{"compound": "fergusonite lanthanum niobate (LaNbO4)", "method": "PBEsol, quasi-harmonic to first order, at constant pressure, with the electrons' part, if any", "Cp at 300 K (PBEsol) [J/(mol K)]": 120.0}
{"compound": "ScIn8", "space_group": "I4/mmm", "method": "r2SCAN", "energy above the hull (EAH) [meV per atom]": 90, "atomization energy per atom [eV atom⁻¹]": 2.67, "D(EF) [per eV per atom]": 0.53, "Sommerfeld parameter γ from the bare DOS at EF [mJ/(mol K²)]": 11.34, "theoretical density [g/cm^3]": 7.17}